r2SCAN predicts that IrVGe in #216 (calculated at 300 K) has an ω at 50% κ$_{ph}$ accumulation of 72 1/cm and an ω at 90% κ$_{ph}$ accumulation of 150 1/cm.
r2SCAN predicts that Al$_{2}$SrS$_{4}$ in #70 (calculated at 300 K) has an ω at 50% κ$_{ph}$ accumulation of 40 1/cm and an ω at 90% κ$_{ph}$ accumulation of 180 1/cm.
r2SCAN predicts that SnCd$_{2}$SiP$_{4}$ in #82 (calculated at 600 K) has an ω at 50% κ$_{ph}$ accumulation of 34 1/cm and an ω at 90% κ$_{ph}$ accumulation of 65 1/cm.
r2SCAN gives Sm$_{2}$SCl$_{4}$ in #15 (calculated at 300 K) an ω at 50% κ$_{ph}$ accumulation of 36 1/cm and an ω at 90% κ$_{ph}$ accumulation of 119 1/cm.